Calculated properties

r2SCAN shifted to the HSE06 gap predicts that RbSrH2F [P4/mmm] has a direct absorption onset at α = 1 μm⁻¹ of 3.76 eV, a calculated absorption onset relative to the band gap of 0.03 eV, a direct absorption onset at α = 10 μm⁻¹ of 5.19 eV, an α at 589 nm (direct transitions only) of 0.00 per μm and an ideal PCE at 0.5 μm absorber thickness (direct transitions only) of 0.4 %.
r2SCAN+rVV10 shifted to the HSE06 gap predicts that CsCaTmCl6 [P312] (remark: 4f levels left out) has a direct absorption onset at α = 1 μm⁻¹ of 7.23 eV, a calculated absorption onset relative to the band gap of 0.06 eV, a direct absorption onset at α = 10 μm⁻¹ of 7.35 eV, an α at 589 nm (direct transitions only) of 0.00 per μm and an ideal PCE at 0.5 μm absorber thickness (direct transitions only) of 0.0 %.
r2SCAN+rVV10 shifted to the HSE06 gap predicts that Sr3K2Br8 [No. 12] has a direct absorption onset at α = 1 μm⁻¹ of 5.87 eV, a calculated absorption onset relative to the band gap of 0.14 eV, a direct absorption onset at α = 10 μm⁻¹ of 6.54 eV, an α at 589 nm (direct transitions only) of 0.00 per μm and an ideal PCE at 0.5 μm absorber thickness (direct transitions only) of 0.0 %.
r2SCAN+rVV10 shifted to the HSE06 gap predicts that potassium dithiomolybdate [No. 15] has a direct absorption onset at α = 1 μm⁻¹ of 3.06 eV, a calculated absorption onset relative to the band gap of 0.27 eV, a direct absorption onset at α = 10 μm⁻¹ of 3.11 eV, an α at 589 nm (direct transitions only) of 0.00 per μm and an ideal PCE at 0.5 μm absorber thickness (direct transitions only) of 3.5 %.
r2SCAN+rVV10 shifted to the HSE06 gap predicts that MnFr2Te2 [No. 72] has a direct absorption onset at α = 1 μm⁻¹ of 2.96 eV, a calculated absorption onset relative to the band gap of 0.25 eV, a direct absorption onset at α = 10 μm⁻¹ of 3.18 eV, an α at 589 nm (direct transitions only) of 0.00 per μm and an ideal PCE at 0.5 μm absorber thickness (direct transitions only) of 4.7 %.
r2SCAN shifted to the HSE06 gap gives BiLi2IO6 [No. 148] a direct absorption onset at α = 1 μm⁻¹ of 3.62 eV, a calculated absorption onset relative to the band gap of 0.39 eV, a direct absorption onset at α = 10 μm⁻¹ of 3.88 eV, an α at 589 nm (direct transitions only) of 0.00 per μm and an ideal PCE at 0.5 μm absorber thickness (direct transitions only) of 0.7 %.
r2SCAN+rVV10 shifted to the HSE06 gap predicts that C15H14O3 [No. 7] has a direct absorption onset at α = 1 μm⁻¹ of 3.05 eV, a calculated absorption onset relative to the band gap of 0.02 eV, a direct absorption onset at α = 10 μm⁻¹ of 3.06 eV, an α at 589 nm (direct transitions only) of 0.00 per μm and an ideal PCE at 0.5 μm absorber thickness (direct transitions only) of 4.0 %.
r2SCAN+U shifted to the HSE06 gap predicts that Sr3MgCoO6 [C2/c] has a direct absorption onset at α = 1 μm⁻¹ of 3.25 eV, a calculated absorption onset relative to the band gap of 0.18 eV, a direct absorption onset at α = 10 μm⁻¹ of 3.53 eV, an α at 589 nm (direct transitions only) of 0.00 per μm and an ideal PCE at 0.5 μm absorber thickness (direct transitions only) of 2.4 %.
r2SCAN+U shifted to the HSE06 gap gives Cr2Cs6O7 [No. 14] a direct absorption onset at α = 1 μm⁻¹ of 3.45 eV, a calculated absorption onset relative to the band gap of 0.03 eV, a direct absorption onset at α = 10 μm⁻¹ of 3.80 eV, an α at 589 nm (direct transitions only) of 0.00 per μm and an ideal PCE at 0.5 μm absorber thickness (direct transitions only) of 1.3 %.
r2SCAN+rVV10 shifted to the HSE06 gap predicts that C8H12BGaIN4S2 [No. 12] has a direct absorption onset at α = 1 μm⁻¹ of 3.52 eV, a calculated absorption onset relative to the band gap of 0.13 eV, a direct absorption onset at α = 10 μm⁻¹ of 3.70 eV, an α at 589 nm (direct transitions only) of 0.00 per μm and an ideal PCE at 0.5 μm absorber thickness (direct transitions only) of 1.1 %.
r2SCAN shifted to the HSE06 gap predicts that zinc selenite [No. 14] has a direct absorption onset at α = 1 μm⁻¹ of 5.44 eV, a calculated absorption onset relative to the band gap of 0.13 eV, a direct absorption onset at α = 10 μm⁻¹ of 5.79 eV, an α at 589 nm (direct transitions only) of 0.00 per μm and an ideal PCE at 0.5 μm absorber thickness (direct transitions only) of 0.0 %.
r2SCAN+rVV10 shifted to the HSE06 gap gives C13H14FIN2 [No. 2] a direct absorption onset at α = 1 μm⁻¹ of 4.20 eV, a calculated absorption onset relative to the band gap of 0.04 eV, a direct absorption onset at α = 10 μm⁻¹ of 4.75 eV, an α at 589 nm (direct transitions only) of 0.00 per μm and an ideal PCE at 0.5 μm absorber thickness (direct transitions only) of 0.0 %.
r2SCAN+rVV10 shifted to the HSE06 gap predicts that C6H5AlO6P2 [No. 14] has a direct absorption onset at α = 1 μm⁻¹ of 4.99 eV, a calculated absorption onset relative to the band gap of 0.01 eV, a direct absorption onset at α = 10 μm⁻¹ of 5.07 eV, an α at 589 nm (direct transitions only) of 0.00 per μm and an ideal PCE at 0.5 μm absorber thickness (direct transitions only) of 0.0 %.
r2SCAN shifted to the HSE06 gap predicts that CaTaF7 [P21/m] has a direct absorption onset at α = 1 μm⁻¹ of 7.90 eV, a calculated absorption onset relative to the band gap of 0.11 eV, a direct absorption onset at α = 10 μm⁻¹ of 8.26 eV, an α at 589 nm (direct transitions only) of 0.00 per μm and an ideal PCE at 0.5 μm absorber thickness (direct transitions only) of 0.0 %.
r2SCAN shifted to the HSE06 gap predicts that BGGS [No. 1] has a direct absorption onset at α = 1 μm⁻¹ of 4.00 eV, a calculated absorption onset relative to the band gap of 0.15 eV, a direct absorption onset at α = 10 μm⁻¹ of 4.15 eV, an α at 589 nm (direct transitions only) of 0.00 per μm and an ideal PCE at 0.5 μm absorber thickness (direct transitions only) of 0.0 %.
r2SCAN+rVV10 shifted to the HSE06 gap gives ytterbium(II) iodide [No. 164] a direct absorption onset at α = 1 μm⁻¹ of 3.12 eV, a calculated absorption onset relative to the band gap of 0.10 eV, a direct absorption onset at α = 10 μm⁻¹ of 3.20 eV, an α at 589 nm (direct transitions only) of 0.00 per μm and an ideal PCE at 0.5 μm absorber thickness (direct transitions only) of 3.1 %.
r2SCAN+rVV10 shifted to the HSE06 gap predicts that ZnBa2Si2S7 [No. 15] has a direct absorption onset at α = 1 μm⁻¹ of 4.31 eV, a calculated absorption onset relative to the band gap of 0.41 eV, a direct absorption onset at α = 10 μm⁻¹ of 4.72 eV, an α at 589 nm (direct transitions only) of 0.00 per μm and an ideal PCE at 0.5 μm absorber thickness (direct transitions only) of 0.0 %.
r2SCAN+rVV10 shifted to the HSE06 gap predicts that RbGaThBr6 [P-31c] has a direct absorption onset at α = 1 μm⁻¹ of 4.50 eV, a calculated absorption onset relative to the band gap of 0.02 eV, a direct absorption onset at α = 10 μm⁻¹ of 4.65 eV, an α at 589 nm (direct transitions only) of 0.00 per μm and an ideal PCE at 0.5 μm absorber thickness (direct transitions only) of 0.0 %.
r2SCAN+U shifted to the HSE06 gap gives W2CrCsO8 [No. 164] a direct absorption onset at α = 1 μm⁻¹ of 4.91 eV, a calculated absorption onset relative to the band gap of 0.23 eV, a direct absorption onset at α = 10 μm⁻¹ of 5.54 eV, an α at 589 nm (direct transitions only) of 0.00 per μm and an ideal PCE at 0.5 μm absorber thickness (direct transitions only) of 0.0 %.
r2SCAN shifted to the HSE06 gap gives Tl2U3NpO12 [R-3m] a direct absorption onset at α = 1 μm⁻¹ of 2.77 eV, a calculated absorption onset relative to the band gap of 0.07 eV, a direct absorption onset at α = 10 μm⁻¹ of 3.57 eV, an α at 589 nm (direct transitions only) of 0.00 per μm and an ideal PCE at 0.5 μm absorber thickness (direct transitions only) of 6.1 %.
r2SCAN shifted to the HSE06 gap gives Ba3SrTi4O12 [I4mm] a direct absorption onset at α = 1 μm⁻¹ of 3.79 eV, a calculated absorption onset relative to the band gap of 0.47 eV, a direct absorption onset at α = 10 μm⁻¹ of 4.18 eV, an α at 589 nm (direct transitions only) of 0.00 per μm and an ideal PCE at 0.5 μm absorber thickness (direct transitions only) of 0.3 %.
r2SCAN+rVV10 shifted to the HSE06 gap predicts that PuSrTlCl6 [No. 163] has a direct absorption onset at α = 1 μm⁻¹ of 5.59 eV, a calculated absorption onset relative to the band gap of 1.97 eV, a direct absorption onset at α = 10 μm⁻¹ of 6.13 eV, an α at 589 nm (direct transitions only) of 0.00 per μm and an ideal PCE at 0.5 μm absorber thickness (direct transitions only) of 0.1 %.
r2SCAN+rVV10 shifted to the HSE06 gap predicts that SiCl3F [Pnma] has a direct absorption onset at α = 1 μm⁻¹ of 7.67 eV, a calculated absorption onset relative to the band gap of 0.34 eV, a direct absorption onset at α = 10 μm⁻¹ of 8.11 eV, an α at 589 nm (direct transitions only) of 0.00 per μm and an ideal PCE at 0.5 μm absorber thickness (direct transitions only) of 0.0 %.
r2SCAN+rVV10 shifted to the HSE06 gap gives C17H17N3 [No. 2] a direct absorption onset at α = 1 μm⁻¹ of 4.51 eV, a calculated absorption onset relative to the band gap of 0.08 eV, a direct absorption onset at α = 10 μm⁻¹ of 4.62 eV, an α at 589 nm (direct transitions only) of 0.00 per μm and an ideal PCE at 0.5 μm absorber thickness (direct transitions only) of 0.0 %.